{"compound": "LiTiF5", "space_group": "C2/c", "system": "Li vacancy", "method": "HSE06", "(−/+) thermodynamic transition level above the valence band edge [eV]": 1.64, "(−/+) thermodynamic transition level below the conduction band edge [eV]": 4.74}
{"compound": "amorphous Ge20Si20Te60", "method": "r²SCAN with HSE06's shift", "remark": "a learned potential made the glass; this method failed a lab check: Tauc gap, between like materials", "calculated Tauc band gap [eV]": 0.711}
{"compound": "PbNbS2", "space_group": "P63/mmc", "method": "r2SCAN", "remark": "metallic, and in good metals electrons carry most of the heat", "B/G ratio": 2.79, "longitudinal speed of sound [km s⁻¹]": 4.04, "transverse speed of sound [km s⁻¹]": 1.99, "mean sound speed [km s⁻¹]": 2.23, "Debye temperature (Θ_D) [K]": 237, "minimal lattice thermal conductivity (k_min) [W m-1 K-1]": 0.57}
{"compound": "nalipoite (Li2NaPO4)", "method": "r2SCAN", "energy above the convex hull [meV/atom]": 0.0, "atomization energy per atom [eV per atom]": 4.90, "mass density [g/cm^3]": 2.62, "experiment": "density = 2.58 g/cm³ (nalipoite, single crystal)"}
{"compound": "VScP", "space_group": "P4/nmm", "method": "r2SCAN", "bulk modulus B [GPa]": 148}
{"compound": "ZrO2 with a Nb3Pt overlayer", "method": "r²SCAN with HSE06 band edges", "remark": "a learned potential made the glass; doubtful", "Schottky barrier to the valence band [eV]": 3.869}
{"compound": "YPd2Ga", "system": "(100) film, about 7 Å thick", "method": "HSE06", "calculated bandgap [eV]": 0.00}
{"compound": "ZnGeAs2 (zinc germanium arsenide)", "space_group": "P-4m2", "method": "r²SCAN with spin–orbit coupling", "remark": "The undoped crystal's own electrons and holes change the coefficient by 10 μV/K or more up to 10²⁰ per cm³ at 300 K, up to 10²⁰ at 600 K and up to 10²⁰ at 900 K, and the second set's often at heavier doping and lower temperature too. Those values, of which some even have their sign reversed, hang on the overlap, and on giving electrons and holes the same relaxation time. r2SCAN can close a real gap", "undoped Seebeck coefficient α at 300 K (scattering rate ∝ DOS) [uV/K]": -66, "undoped Seebeck coefficient α at 600 K (scattering rate ∝ DOS) [uV/K]": -74, "undoped Seebeck coefficient α at 900 K (scattering rate ∝ DOS) [uV/K]": -69}